compound	space group	theory	remark	result
nickel monosilicide	Pmmn	r2SCAN	-	unit cell volume (Z = 2) 45.28 Å³; volume per atom 11.32 Å³
LiCdNp2O8	C2/m	r2SCAN	-	unit cell volume 319.7 Å³; number of atoms in the cell 24
HgIn2Te3Se	P1	r²SCAN+rVV10	-	unit cell volume 234.7 Å³; number of atoms in the cell 7; volume per atom 33.53 Å³
Mg3Te2Se	Immm	PBEsol	-	volume of the conventional unit cell (12 atoms) 286.8 Å³; volume per atom 23.90 Å³
gallium(II) selenide	C2/m	r²SCAN+rVV10	-	unit-cell volume (Z = 12) 654.0 Å³
TiFe2In	Fm-3m	r2SCAN	doubtful	volume of the conventional unit cell 242.7 Å³; number of atoms in the cell 16
In4ClSe2S	Cm	MACE-MPA-0 (machine-learned potential)	-	volume of the unit cell (Z = 2) 478.7 Å³; volume per atom 29.92 Å³
Na2HgBr3Cl	Cm	LDA	-	cell volume 373.0 Å³; number of formula units Z 2